Simulation summary

tetragonal Ti₃NbMn₂ [P4/mmm]; DFT (r2SCAN); μ_Mn: 1.38 μB
monoclinic Cs₂SiSe₄ [C2/m]; r²SCAN+rVV10; K/G: 2.02; longitudinal sound velocity: 2.58 km/s; vt: 1.41 km/s; mean acoustic wave velocity: 1.57 km/s; Debye temperature TD: 143 K; κph,min: 0.28 W/m·K
tetragonal Pd₂AlBi [P4/mmm]; DFT (r2SCAN); resistivity–mean free path product along the worst axis: 14.3 ×10⁻¹⁶ Ω m²
orthorhombic Hf₃PdC [Cmcm]; DFT (r2SCAN); spectral width of the indefinite-permittivity range: 0.00 eV; average imaginary part of the interband relative permittivity (800–2500 nm): 39
Al₀.₀₆₂₅In₀.₉₃₇₅P/In₀.₈₁₂₅Ga₀.₁₈₇₅As₀.₆₂₅P₀.₃₇₅ heterostructure (substrate: AlAs₀.₅Sb₀.₅(001)); HSE06 + SOC; ΔEc (In0.8125Ga0.1875As0.625P0.375 relative to Al0.0625In0.9375P): -0.333 eV; ΔEv (Al0.0625In0.9375P relative to In0.8125Ga0.1875As0.625P0.375): -0.306 eV; computed Eg(In₀.₉₃₇₅Al₀.₀₆₂₅P): 1.43 eV; computed Eg(In₀.₈₁₂₅Ga₀.₁₈₇₅As₀.₆₂₅P₀.₃₇₅): 0.788 eV
ZrTe [I41md], partner: sapphire(0001); r²SCAN+rVV10; work of adhesion to a (0001) sapphire substrate from r2SCAN with rVV10 dispersion: 2.37 J m-2; r2SCAN+rVV10 ratio of work of adhesion on sapphire(0001) to work of cohesion: 0.82
tetragonal Fe₂MnGa [I4/mmm]; DFT (r2SCAN); electric field gradient Vzz at Fe: -1.61 ×10²¹ V/m²; electric field gradient asymmetry η at the iron nucleus: 0.49; electric field gradient Vzz at Mn: -3.09 ×10²¹ V/m²; electric field gradient asymmetry η at the manganese nucleus: 0.00; abs(CQ) for Mn: 24.6 MHz; highest Mn NQR frequency: 7.39 MHz
orthorhombic SiTe [Pnma]; HSE06+D3; highest Γ-point phonon frequency without LO–TO splitting (HSE06): 292 1/cm; HSE06 intensity of the strongest IR band as a share of the total IR intensity: 39 %; band strength A of the most intense infrared absorption with the HSE06 hybrid functional: 317 km/mol per formula unit; total IR intensity per unit volume (HSE06): 16.19 km/mol per Å³; frequency ω of the mode with the highest IR intensity at the HSE06 level: 232 1/cm
orthorhombic MnWO₄ [Cmcm], neutral hydrogen interstitial defect, 36-atom cell; DFT (PBEsol) (remark: not the ground state; doubtful); computed widest DOS gap near the Fermi level EF: 0.380 eV
tetragonal ThNiSi [I4₁md]; DFT (r2SCAN); reflectivity (450 nm): 49 %; reflectivity (550 nm): 53 %; reflectivity (633 nm): 51 %; reflectivity (650 nm): 51 %
trigonal Hf₃TaAl₂C₂ [P3m1]; DFT (r2SCAN); second-order elastic constant C11: 320 GPa; second-order elastic constant C12: 67.3 GPa; second-order elastic constant C13: 94.4 GPa; second-order elastic constant C33: 279 GPa; second-order elastic constant C44: 127 GPa; second-order elastic constant C14: -0.4 GPa
Li4MnV3O8 [C2/m]; r²SCAN+U; hull distance: 33 meV atom⁻¹; ρ_calc: 4.19 g/cm3
C20H10N2 [P-1]; DFT-LDA; directionally averaged hole effective mass (harmonic mean): 3.051 m_e
SrPt3Tl2 [P6/mmm]; DFT (PBEsol); wavenumber of the lowest-lying optical phonon at the Brillouin zone centre (negative if imaginary): -57.42 1/cm
orthorhombic WRh₃Al₄ [Pmmm]; hybrid DFT (HSE06); wavenumber of the lowest-lying optical phonon at the Brillouin zone centre (negative if imaginary): 94.22 1/cm
tetragonal ZrMo [P4/nmm]; DFT (r2SCAN); closest Mo–Mo contact distance: 2.67 Å; minimum Zr–Mo interatomic distance: 2.94 Å
Mg3AuAl3Ge2 [P-62m]; DFT (r2SCAN); C_abs/V of a small sphere in water (400–700 nm): 7.2 μm²/μm³; C_abs/V of a small sphere in water (700–1350 nm): 1.9 μm²/μm³
cubic AuAl₅S₈ [F4̄3m]; r²SCANh; magnetic moment per atom: 0.00 μB per atom
beta-Ga₂Se₃ [Cc], neutral vacant selenium site, Se-rich; r²SCANh; formation energy: 1.76 eV
PdCuAsO [P4/nmm]; DFT (r2SCAN) (remark: metallic, and in good metals electrons carry most of the heat); K/G: 4.26; longitudinal sound velocity: 3.95 km/s; vt: 1.67 km/s; mean acoustic wave velocity: 1.89 km/s; Debye temperature TD: 220 K; κph,min: 0.62 W/m·K
cubic Cd₃ZnSe₄ [P4̄3m], conduction electrons; r²SCAN + SOC; Seebeck coefficient α for a doping density of 1e+18/cm³ at room temperature: -211 μV/K; Seebeck coefficient α for a doping density of 1e+19/cm³ at room temperature: -71 μV/K
Ti2Se [P63/mmc]; DFT-LDA; DOS within ~0.2 eV of EF: 0.607 states/eV per atom
tetragonal SrZnF₄ [I4/mcm]; DFT (r2SCAN); effective hole mass parallel to the ab plane: 10 m_e; c-axis hole effective mass: 2.0 m_e
cubic AlAsO₄ [F4̄3m]; B1WC; wavenumber of the lowest-lying optical phonon at the Brillouin zone centre (negative if imaginary): -105.1 1/cm
largely disordered Zr₃Os/amorphous alumina, with 4.5 O/nm² at the interface; DFT (r2SCAN) (remark: a learned potential made the glass); work function Φ of the detached electrode: 3.503 eV
rhombohedral Ba₃SrBiO₆ [R3̄], paired Bi-on-Sr and Sr-on-Bi antisites, charge: 0; DFT (r2SCAN); site-exchange energy for two neighboring atoms: 0.22 eV
monoclinic HfSe₃ [P2₁/m]; r²SCAN+rVV10; second-order elastic constant C11: 104 GPa; second-order elastic constant C12: 19.2 GPa; second-order elastic constant C13: 9.4 GPa; second-order elastic constant C22: 141 GPa; second-order elastic constant C23: 16.7 GPa; second-order elastic constant C33: 51.1 GPa
orthorhombic Li₂PtO₂ [Immm]; DD-r²SCANH with spin-orbit coupling; DD-r2SCANH minimum direct gap minus fundamental gap: 0.04 eV
tetragonal K₂O [P4₂/mnm]; DFT (PBEsol); ΔHf: -1.03 eV/atom; vs experiment: K2O (Fm-3m): formation enthalpy = -361.5 kJ/mol (constant-enthalpy free-energy fit from 298 K)
Y2MnFeGe2C [Cm]; DFT (r2SCAN); minimum Fe–C interatomic distance: 1.81 Å; minimum Mn–C interatomic distance: 1.87 Å; minimum Fe–Ge interatomic distance: 2.40 Å; minimum Mn–Ge interatomic distance: 2.44 Å; minimum Y–C interatomic distance: 2.59 Å
trigonal Tl₂LiMnH₆ [P3̄m1]; rev-vdW-DF2; DOS within ~0.4 eV of EF: 0.254 states/eV per atom; spin polarisation in the vicinity of the Fermi level: -98.63 %; highest spin magnetic moment among all atomic sites: 2.074 μB
rhombohedral Na₄In₃AsS₈ [R3̄m]; r²SCAN shifted to the HSE06 gap; n⊥c (λ = 589 nm): 2.89; c-axis refractive index at 589 nm: 2.62